According to r2SCAN+rVV10, monoclinic ThNa₄Se₄ [No. 12] has a unit cell volume of 532.3 Å³ and a number of atoms in the cell of 18.
At the r²SCAN level, trigonal ZrHfN [No. 156] shows a unit cell volume (Z = 1) of 47.85 Å³.
According to r²SCAN, trigonal Hf₄SbN₄Te [No. 164] has a unit cell volume (10 atoms) of 163.8 Å³ and a volume per atom of 16.38 Å³.
According to r²SCAN, orthorhombic BeBaSiSe₄ [No. 40] has a unit cell volume of 761.6 Å³ and a number of atoms in the cell of 28.
According to r2SCAN+D3(BJ)-ATM, Mg2C3 [Pnnm] has a unit cell volume (Z = 2) of 124.0 Å³.
According to GGA-PBE, tetragonal HgAg₂ [No. 139] has a unit cell volume of 117.0 Å³, a number of atoms in the cell of 6 and a volume per atom of 19.51 Å³.
According to r2SCAN+rVV10, HgNO2 [P21/c] has a unit cell volume (16 atoms) of 256.8 Å³.
According to r²SCAN, trigonal SbNi₈CuSn₂ [No. 156] has a unit cell volume (12 atoms) of 153.0 Å³.
According to r²SCAN, cubic Ag₃Ga₂As₃O₁₂ [No. 230] has a unit cell volume (160 atoms) of 1880 Å³.
At the HSE06+D3 level, CCl3F3Si [C2/m] shows a unit cell volume (Z = 4) of 704.7 Å³.
At the MACE-MPA-0 (machine-learned potential) level, BaTiS2O [P4/mmm] shows a unit cell volume of 97.99 Å³ and a number of formula units Z of 1.
At the GGA-PBEsol level, monoclinic Cr₃Mo₄N₇ [No. 12] shows a unit cell volume of 260.7 Å³, a number of formula units Z of 2 and a volume per atom of 9.310 Å³.
At the r²SCAN level, tetragonal TaTi₈ [No. 139] shows a unit cell volume of 313.9 Å³ and a number of atoms in the cell of 18.
At the HSE level, Ag4Zn2SnSiO8 [P1] shows a unit cell volume (16 atoms) of 227.2 Å³.
At the r²SCAN level, Sr2ErNbO6 [P21/c] shows a unit cell volume of 278.0 Å³ and a number of formula units Z of 2.
At the rVV10 level, orthorhombic LaAt₃ [No. 63] shows a unit cell volume of 684.7 Å³ and a number of atoms in the cell of 16.